Task: estimate the PBEsol+D3(BJ) result for Al3Ge (aluminum germanide) (Pm-3m).
Answer: lowest zone-centre optic mode frequency (negative when imaginary) 101.8 cm^-1

Task: estimate the SevenNet-0 (machine-learned potential) result for Nb2CuCS2 (P3m1) (pressurized to 7.5 GPa).
Answer: lowest zone-centre optic mode frequency (negative when imaginary) 81.12 cm^-1

Task: estimate the DFT (r2SCAN) result for CsRbIn2I6 (cesium rubidium indium iodide) (Cm).
Answer: lowest zone-centre optic mode frequency (negative when imaginary) 15.35 cm^-1

Task: estimate the hybrid DFT (HSE06) result for Co2AlSi2 (cobalt aluminum silicide) (P-3m1) (-0.75% (10-10) biaxial strain).
Answer: lowest zone-centre optic mode frequency (negative when imaginary) 234.1 cm^-1

Q: What does hybrid DFT (HSE06) give for YCrF6 (yttrium chromium fluoride) (R-3) (-4.5% biaxial strain parallel to (0001), zero out-of-plane strain)?
A: The lowest zone-centre optic mode frequency (negative when imaginary) is 81.88 cm^-1.

Q: What does PET-MAD-S 1.6 (machine-learned potential) give for Rb2HgF6 (Fm-3m)?
A: The lowest zone-centre optic mode frequency (negative when imaginary) is 74.48 cm^-1.

Q: What does DFT (LDA) give for CaSnF6 (P312)?
A: The lowest zone-centre optic mode frequency (negative when imaginary) is 71.58 cm^-1, the average electronic part of the relative permittivity is 2.212, the polarization-averaged long-wavelength refractive index is 1.487 and the birefringence (ne − no) is 0.024.

Q: What does DFT (r2SCAN) give for Sn2Si2CGe3 (Amm2) (-3% uniaxial strain along [001])?
A: The lowest zone-centre optic mode frequency (negative when imaginary) is 51.34 cm^-1.